Calculated properties

At the PBEsol level, Y2ZnIn3 [No. 8] shows a bulk modulus of 68 GPa.

At the r²SCAN+rVV10 level, ordered Mg0.5Zn0.5Se [No. 8] shows a bulk modulus of 58 GPa.

At the PBEsol level, Cd6PtAg [No. 38] (remark: doubtful: it relaxed to a cell whose proportions differ from the given one's by over 8%) shows a bulk modulus of 88 GPa.

According to r2SCAN, MgZrAu4 [No. 12] has a bulk modulus of 129 GPa.

At the r2SCAN level, CrFe [Cmme] shows a bulk modulus of 216 GPa.

At the r2SCAN level, Ba3Ta4O12 [No. 229] shows a bulk modulus of 204 GPa.

At the r2SCAN level, Ti7In2Ga2B8 [No. 31] shows a bulk modulus of 162 GPa.

According to r²SCAN+rVV10, MnTeSe4 [No. 12] has a bulk modulus of 33 GPa.